DFT results

Q: What does r²SCAN give for MgFeIr2 in P4/mmm?
A: The cell volume per atom is 14 Å3/atom.

Task: estimate the r²SCAN result for Pd2InSn2 in Pmmn.
Answer: ε′(633 nm) -11 and imaginary part of the relative permittivity at 633 nm 26